compound & symmetry & case & theory & remark & result \\
\hline
Co5Fe2Pt5 & C2/m & - & r²SCAN & - & mean Bader basin volume (Fe) 9.8 Å³; mean Bader basin volume (Co) 10.5 Å³; mean Bader basin volume (Pt) 17.2 Å³ \\
beta-RuP4 & P-1 & Ru vacancy, site 2i at 0.06 0.63 0.33 & r2SCAN with HSE06 band edges & further charges may be stable & unpaired electrons (charge -1) 1; unpaired electrons (charge -2) 0.00 \\
MgScSe2 & P-3m1 & - & r²SCAN & - & electrons per atom (filled shells, Sc 3d) 2.0; band centre from the Fermi level (filled shells, Sc 3d) -3.23 eV; electrons per atom (filled shells, Se 4p) 5.1; band centre from the Fermi level (filled shells, Se 4p) -5.07 eV \\
Ca2Cu2Pt & Immm & - & r²SCAN & - & mean Bader basin volume (Ca) 14.3 Å³; mean Bader basin volume (Pt) 31.3 Å³; mean Bader basin volume (Cu) 19.6 Å³ \\
Zn2Al5 & C2/c & - & r²SCAN & - & interband ε2 (3 eV) 7.1; interband ε2 (5 eV) 1.3 \\
Ca7O48PoTa16 & Pm & - & r2SCANh & - & energy of formation -3.2 eV per atom \\
FeNb8 & Fmmm & at 2 GPa & HSE & - & volume 17 Å³ per atom \\
Ga2MgY2 & P4/mbm & - & r2SCAN with the coupling to phonons & - & Sommerfeld coefficient γ in r2SCAN, with any correction for spin-orbit coupling 9.16 mJ/(mol K²) \\